Computed values

D03 Fe3Ga; r2SCAN+DMFT at 600 K with a fixed double counting; magnetic-ion share of the DMFT DOS at the gap edge where that share is smaller (0 if gapless or if a wide band sets the gap): 0.00 %; mean long-time local moment on iron in dynamical mean-field theory: 1.41 μB
Nb8Tc2O25 (space group I-4), double counting: fixed, bands: pbesol, kelvin: 600; PBEsol+DMFT at 600 K with a fixed double counting; magnetic-ion share of the DMFT DOS at the gap edge where that share is smaller (0 if gapless or if a wide band sets the gap): 0.00 %
Z-phase CrTaN, double counting: following, bands: pbesol, kelvin: 600; PBEsol+DMFT at 600 K; magnetic-ion share of the DMFT DOS at the gap edge where that share is smaller (0 if gapless or if a wide band sets the gap): 0.00 %
Tb6CrSbTe (space group P-6), double counting: fixed, bands: r2scan, kelvin: 600; r2SCAN+DMFT at 600 K with a fixed double counting (remark: 4f levels left out); magnetic-ion share of the DMFT DOS at the gap edge where that share is smaller (0 if gapless or if a wide band sets the gap): 0.00 %